Computed values

Within r²SCAN, silver thioaluminate (AgAlS2) (P3m1, trigonal) is found to have a volume of the unit cell (4 atoms) of 73.17 Å³.
Ra3MgAu5 (Pmmn) was studied in r²SCAN, where its unit cell volume equals 551.0 Å³, its number of formula units Z equals 2 and its volume per atom equals 30.61 Å³.
Si7C (Pm, monoclinic) was studied in SevenNet-0 (machine-learned potential), where its unit cell volume (8 atoms) equals 139.4 Å³.
Within r²SCAN+rVV10, K2USb2S6 (C2/m, monoclinic) is found to have a unit-cell volume of 618.6 Å³ and a number of formula units Z of 2.
Within HSE06, B2NAs (Pmn21, orthorhombic) is found to have a conventional cell volume of 75.26 Å³ and a number of atoms in the cell of 8.
ZnBH5 (C2/c, monoclinic) was studied in PBEsol, where its unit cell volume equals 224.8 Å³ and its number of formula units Z equals 4.
Ti2IrRh3Sn2 (C222, orthorhombic) was studied in r²SCAN, where its cell volume V (16 atoms) equals 249.1 Å³.
LiInI2 (I41/amd, tetragonal) was studied in r²SCAN+rVV10, where its unit-cell volume (Z = 4) equals 558.4 Å³.
Within r²SCAN, Mn2Co4AlSi (P4/mmm, tetragonal) is found to have a conventional cell volume (Z = 1) of 88.72 Å³ and a volume per atom of 11.09 Å³.
Within PBEsol, Au3Ag3Ga (P63/m, hexagonal) is found to have a unit cell volume (Z = 2) of 233.0 Å³.
BaHfTe3 (Pnma, orthorhombic) was studied in r²SCAN, where its conventional cell volume equals 681.0 Å³, its number of formula units Z equals 4 and its volume per atom equals 34.05 Å³.
elpasolite-type Cs2AgInF6 was studied in r²SCAN, where its cell volume V (40 atoms) equals 742.4 Å³.